compound & space group & theory & result \\
\hline
Ba4YSbO8 & Cmmm & r²SCAN & energy above hull 0.0 meV/atom; cohesive energy 5.59 eV/atom; density 6.17 g/cm³; formation energy with spin-orbit coupling -2.906 eV/atom \\
monoclinic Cl6 Cu1 Na1 Zn2 & #15 & r2SCAN+rVV10 & energy above hull 38 meV/atom; cohesive energy 3.03 eV/atom; density 3.07 g/cm³ \\
cubic antiperovskite Ca₃PN & - & r²SCAN & energy above hull 28 meV/atom; cohesive energy 4.10 eV/atom; density 2.64 g/cm³ \\
orthorhombic Ba1 Cu3 O4 & #65 & r²SCAN & energy above hull 11 meV/atom; cohesive energy 4.44 eV/atom; density 5.45 g/cm³ \\